Calculated properties

| Crystal | Space group | System | Method | Remark | Result |
|---|---|---|---|---|---|
| nickel thorium tin fluoride (NiTh2SnF4) | #160 | - | HSE06 | - | calculated band gap 0.63 eV |
| Mg6GeO8 | #225 | Mg-site Li, growth conditions giving the lowest defect formation energy | r2SCAN with HSE06 band edges | further charges may be stable | formation energy with Fermi level in mid gap 0.16 eV |
| intermetallic Hf2Pd3PtAu2 | #21 | - | PET-OMAD-S (machine-learned potential) | - | bulk modulus 189 GPa |
| Co2AlSi | Fm-3m | - | r2SCAN | - | density 6.65 g/cm³; energy above competing phases -3 meV/atom; cohesive energy 4.95 eV/atom; states at Fermi level 0.25 per eV per atom |